Compound, Symmetry, Theory, Result
HfZr2Al, P4/mmm, DFT-r2SCAN, electric field gradient V_zz at Hf -3.62 ×10²¹ V/m²; (V_xx − V_yy)/V_zz at the Hf site 0.00; modulus of the hafnium nuclear quadrupole coupling e²Qq/h 295 MHz; Hf NQR frequency ν_NQR (highest line) 63.1 MHz; electric field gradient V_zz at Zr 0.25 ×10²¹ V/m²; (V_xx − V_yy)/V_zz at the Zr site 0.43
Ti2TaC2, C2/c, DFT-r2SCAN, electric field gradient V_zz at Ta -24.7 ×10²¹ V/m²; (V_xx − V_yy)/V_zz at the Ta site 0.44; modulus of the tantalum nuclear quadrupole coupling e²Qq/h 1893 MHz; Ta NQR frequency ν_NQR (highest line) 397 MHz; electric field gradient V_zz at C 0.40 ×10²¹ V/m²; (V_xx − V_yy)/V_zz at the C site 0.38
CaAu2InGa, P4/nmm, DFT-r2SCAN, electric field gradient V_zz at Ca 1.06 ×10²¹ V/m²; (V_xx − V_yy)/V_zz at the Ca site 0.00; modulus of the calcium nuclear quadrupole coupling e²Qq/h 1.05 MHz; Ca NQR frequency ν_NQR (highest line) 0.225 MHz; electric field gradient V_zz at In -3.93 ×10²¹ V/m²; (V_xx − V_yy)/V_zz at the In site 0.00
Zr(SO4)2·4H2O, Fddd, r2SCAN+rVV10, electric field gradient V_zz at Zr 6.26 ×10²¹ V/m²; (V_xx − V_yy)/V_zz at the Zr site 0.54; modulus of the zirconium nuclear quadrupole coupling e²Qq/h 26.6 MHz; Zr NQR frequency ν_NQR (highest line) 7.60 MHz; electric field gradient V_zz at S -1.59 ×10²¹ V/m²; (V_xx − V_yy)/V_zz at the S site 0.41
SrHfTe3, Pnma, r2SCAN+rVV10, electric field gradient V_zz at Sr 0.44 ×10²¹ V/m²; (V_xx − V_yy)/V_zz at the Sr site 0.91; modulus of the strontium nuclear quadrupole coupling e²Qq/h 3.22 MHz; Sr NQR frequency ν_NQR (highest line) 0.499 MHz; electric field gradient V_zz at Hf -8.29 ×10²¹ V/m²
Zr3Cu4Zn2, P-3m1, DFT-r2SCAN, electric field gradient V_zz at Zn -2.26 ×10²¹ V/m²; (V_xx − V_yy)/V_zz at the Zn site 0.00; modulus of the zinc nuclear quadrupole coupling e²Qq/h 6.65 MHz; Zn NQR frequency ν_NQR (highest line) 2.00 MHz
Rb2TlYCl6, P21/c, r2SCAN+rVV10, electric field gradient V_zz at Rb -1.93 ×10²¹ V/m²; (V_xx − V_yy)/V_zz at the Rb site 0.77; modulus of the rubidium nuclear quadrupole coupling e²Qq/h 6.22 MHz; Rb NQR frequency ν_NQR (highest line) 3.40 MHz; electric field gradient V_zz at Tl 3.67 ×10²¹ V/m²; (V_xx − V_yy)/V_zz at the Tl site 0.91
Hf8Co3Cu, C222, DFT-r2SCAN, electric field gradient V_zz at Cu -0.69 ×10²¹ V/m²; (V_xx − V_yy)/V_zz at the Cu site 0.76; modulus of the copper nuclear quadrupole coupling e²Qq/h 3.69 MHz; Cu NQR frequency ν_NQR (highest line) 2.01 MHz
La3NiPt3, Imm2, DFT-r2SCAN, electric field gradient V_zz at Ni 3.95 ×10²¹ V/m²; (V_xx − V_yy)/V_zz at the Ni site 0.96; modulus of the nickel nuclear quadrupole coupling e²Qq/h 15.5 MHz; Ni NQR frequency ν_NQR (highest line) 8.86 MHz
Ca2Rh3PdGe4, P-4m2, DFT-r2SCAN, electric field gradient V_zz at Ca 1.09 ×10²¹ V/m²; (V_xx − V_yy)/V_zz at the Ca site 0.21; modulus of the calcium nuclear quadrupole coupling e²Qq/h 1.07 MHz; Ca NQR frequency ν_NQR (highest line) 0.229 MHz; electric field gradient V_zz at Pd 4.65 ×10²¹ V/m²; (V_xx − V_yy)/V_zz at the Pd site 0.00
BaRh2IrGa4, R-3m, DFT-r2SCAN, electric field gradient V_zz at Ba -5.83 ×10²¹ V/m²; (V_xx − V_yy)/V_zz at the Ba site 0.00; modulus of the barium nuclear quadrupole coupling e²Qq/h 33.3 MHz; Ba NQR frequency ν_NQR (highest line) 16.6 MHz; electric field gradient V_zz at Rh -1.27 ×10²¹ V/m²; (V_xx − V_yy)/V_zz at the Rh site 0.00
Hg2Nb2O7, Fd-3m, DFT-r2SCAN, electric field gradient V_zz at Nb 1.13 ×10²¹ V/m²; (V_xx − V_yy)/V_zz at the Nb site 0.00; modulus of the niobium nuclear quadrupole coupling e²Qq/h 8.73 MHz; Nb NQR frequency ν_NQR (highest line) 1.45 MHz